DFT results

| compound | symmetry | theory | cohesive energy with SOC [eV atom⁻¹] |
|---|---|---|---|
| Na2PtH4 | #139 | DFT (r2SCAN) | 2.82 |